Crystal  Method  Interfacial distance [Å]
LaScO₃ (100)/Ni (001) interface  r2SCAN+rVV10  1.55
BeO (112̄0)/Os (0001) interface  r2SCAN+rVV10  2.21
Cr(110) on Si2N2O(110) (sinoite structure)  r2SCAN+rVV10  1.82
CuPd(110) on Pb-ended PbTiO3(100) (tetragonal perovskite structure)  r2SCAN+rVV10  2.32
Al3Sc(111) on InTaO4(010) (wolframite structure)  r2SCAN+rVV10  1.75
Ni(001) on YF3(111) (β-YF3 structure)  r2SCAN+rVV10  1.91
SnO₂ (101)/Al₃Sc (111) interface  r2SCAN+rVV10  1.01
α-cristobalite-structured SiO₂ (001)/CuAu (101) interface  r2SCAN+rVV10  1.10
Si-terminated V₃Si (111)/Pd (111) interface  r2SCAN+rVV10  1.48
KCl (110)/Fe (110) interface  r2SCAN+rVV10  2.53
Sr-terminated SrZrO₃ (101)/Pd (111) interface  r2SCAN+rVV10  2.38
YF₃ (111)/Ru (0001) interface  r2SCAN+rVV10  2.05